First-principles data

With DFT (PBEsol), we obtain for a (11-20) slab of Ti2Cr2C3N [R-3m] (4.4 Å film) a γ_surf of 3.15 J/m^2.

With r2SCAN+U, we obtain for CuNi2PtO5 [Cm] a theoretical Eg of 0.00 eV.